First-principles data

r2SCAN meta-GGA run on MnPd₁₄Ga (P4/mmm) finished: field gradient Vzz (Mn) = -0.39 ×10²¹ V/m², field gradient's asymmetry (Mn) = 0.00, quadrupole coupling size (Mn) = 3.13 MHz, highest NQR line (Mn) = 0.939 MHz, field gradient Vzz (Ga) = -1.09 ×10²¹ V/m², field gradient's asymmetry (Ga) = 0.00